At the r²SCAN level, a Hf₂ZrAs(110) slab in P4₂/n, #86 (remark: on (110), next to Hf) shows a dissociation barrier of adsorbed NH₃ (r2SCAN) of 0.65 eV and an ETS(NH₃ dissociation, r²SCAN) of -0.414 eV.
At the r²SCAN level, the (010) surface of Ca2LaHg3 in Cmmm (remark: on (010), N next to Ca, H to Ca and Hg) shows a dissociation barrier of adsorbed NH₃ (r2SCAN) of 1.10 eV, a r2SCAN E_act for surface dissociation of NH₃ (gas-phase initial state) of 0.31 eV and an ETS(NH₃ dissociation, r²SCAN) of 0.314 eV.